{"compound": "wurtzite GaN", "system": "nearest-neighbor Fe_{Ga}–Cd_{Ga} pair", "method": "HSE06", "charge-state transition level (+1/0) referenced to the VBM [eV]": 0.04, "charge-state transition level (+1/0) under the CBM [eV]": 3.16, "charge-state transition level (0/-1) referenced to the VBM [eV]": 0.75, "charge-state transition level (0/-1) under the CBM [eV]": 2.45}
{"compound": "Rh2TiGe", "space_group": "I4/mmm, no. 139", "method": "r2SCAN", "unscreened Drude plasma frequency ħω_p [eV]": 3.02, "minimum Drude plasma frequency over polarization directions [eV]": 1.99, "ħω of the lowest plasmon [eV]": 14.29, "solar energy absorption of an opaque layer [%]": 47, "luminous transmittance of a 10 nm thick film [%]": 17, "hyperbolic bandwidth [eV]": 0.00}
{"compound": "NaCd2Cl5", "space_group": "Cmcm", "method": "r2SCAN+rVV10", "hole eff. mass (c direction) [m_e]": 0.49, "effective mass of holes in the a direction [m_e]": 9.0}
{"compound": "Sr5PoSe4", "space_group": "I4/m, no. 87", "method": "r2SCAN shifted to the HSE06 gap + spin-orbit coupling", "long-wavelength limit of the optical refractive index n∞": 2.25, "ε_inf": 5.06, "589 nm refractive index": 2.40, "Δn(λ → ∞)": 0.000, "birefringence value (Δn) at λ = 589 nm": 0.001, "direct absorption edge (α = 1 μm⁻¹) [eV]": 2.72}